Calculated properties

According to DFT-r2SCAN, KCdAu₃C₆N₆ [C2, monoclinic] has a crystallographic density Dx of 4.44 g/cm3, an energy relative to competing phases of 268 meV/atom and an E_coh per atom of 4.96 eV/atom.
At the a model fitted to full electron-phonon transport (PBEsol, on bands fitted to HSE06's, with spin-orbit coupling) level, rock-salt BaTe [Fm-3m] (carriers: electrons) shows an optimal orientation-averaged n-type S²σ from a model fitted to full e-ph matrix elements of 8.9 μW/(cm K²).
According to r2SCAN+D4, C2N2SF2 [P21/m] has a crystallographic density Dx of 1.75 g/cm3.
At the r2SCAN+rVV10 level, Nb₂SnCCl₂ [P-3m1, trigonal] shows a crystallographic density Dx of 5.60 g/cm3, an E_coh per atom of 5.53 eV/atom and a D(EF) of 0.369 per eV per atom.
According to DFT-r2SCAN, Y5Si3 [P63/mcm] (wavelength: 633, thickness: 10) has a C* of 3, a solar absorptance of a flat surface of 52 %, a daylight transmittance at a film thickness of 10 nm of 29 %, a spectral bandwidth of optical hyperbolicity of 0.00 eV and a ΔR between polarizations at 633 nm of 2 points.
When TlCl2 (I41/a) is measured, the density is 4.64 g/cm³ (scheelite type). According to r2SCAN+rVV10, TlCl₂ [I4₁/a, tetragonal] has a crystallographic density Dx of 4.99 g/cm3, an energy relative to competing phases of 10 meV/atom and an E_coh per atom of 2.70 eV/atom.
According to DFT-r2SCAN, Os₂GdSi₂ [I4/mmm, tetragonal] has a magnetization M of 1.44 μB per atom.
At the GW (G0W0 from PBE) level, hexagonal Li₃P [P6₃/mmc, hexagonal] (+1% biaxial strain in the (11-20) plane) shows a theoretical min. direct gap of 2.908 eV.